DFT results

With full matrix elements in PBEsol, on HSE06's bands, we obtain for Cu<sub>2</sub>InAlS<sub>4</sub> (#82) a full-matrix-element hole mobility of 25 cm²/(V s).
Calculations on 2H-SnS<sub>2</sub> with full matrix elements in PBEsol, on HSE06's bands yield a full-matrix-element hole mobility of 18 cm²/(V s).